Simulation summary

monoclinic CaSi2O5
functional: HSE
cell volume V: 322.2 Å³
number of atoms in the cell: 32

PtCo2Fe3 (P2/m)
functional: GGA-PBE
cell volume V: 74.17 Å³
number of formula units Z: 1
volume per atom: 12.36 Å³

Au2GeTe3 (Cmc21)
functional: HSE06+D3(BJ)
remark: doubtful: the cells may differ in a second way, such as a distortion that only some of them made, so their differences needn't come from the stated change
cell volume V: 692.2 Å³
number of atoms in the cell: 24

InAuNi (Imma)
functional: r²SCAN
cell volume V (Z = 4): 219.6 Å³